Cs2ZnF4 (Pnma) was studied in DFT-r2SCAN, where its magnetic moment equals 0.00 μB per formula unit.

Within DFT-r2SCAN, CoRh2Se4 (C2/m) is found to have a magnetic moment of 0.00 μB per formula unit.

Within DFT-r2SCAN, Mn3Al2Ge (C2/m) is found to have a magnetic moment of 0.00 μB per formula unit.

ZnSi2N2 (Pbca) was studied in r²SCANh, where its magnetic moment equals 0.00 μB per formula unit.

BaSrCo4O8 (P-31m) was studied in BEEF-vdW (remark: not the ground state), where its magnetic moment equals 9.84 μB per formula unit.

Within SCAN, calcite-type scandium orthoborate is found to have a magnetic moment of 0.00 μB per formula unit.

Pd5InSb (P4/mmm) was studied in DFT-r2SCAN, where its magnetic moment equals 0.00 μB per formula unit.

Mn2Fe2Pt4Ni5 (Cm) was studied in DFT-PBEsol (remark: another spin order may be lower), where its magnetic moment equals 16.71 μB per formula unit.

Within r²SCAN+rVV10, Sr2CrHfO6 (Fm-3m) (remark: another spin order may be lower) is found to have a magnetic moment of 2.0 μB per formula unit.

Pr2ScRhO6 (P2_1/c) was studied in DFT-PBEsol (remark: 4f moments left out), where its magnetic moment equals 0.00 μB per formula unit.

Within DFT-r2SCAN, GdPdIn (P-62m) is found to have a magnetic moment of 7.46 μB per formula unit.

Within DFT-HSE06, Y7Cu16BeO32 (P1) (remark: the magnetic order is undecided) is found to have a magnetic moment of 1.00 μB per formula unit.

Within r²SCAN+rVV10, Na2BaSnS4 (I-42d) is found to have a magnetic moment of 0.00 μB per formula unit.

K2MgZnAs2 (P-4m2) was studied in HSE06+D3, where its magnetic moment equals 0.00 μB per formula unit.

AmBi (R-3m) was studied in DFT (LDA), where its magnetic moment equals 0.00 μB per formula unit.

Ca3RuInP4 (Cmc2_1) was studied in DFT-r2SCAN, where its magnetic moment equals 0.00 μB per formula unit.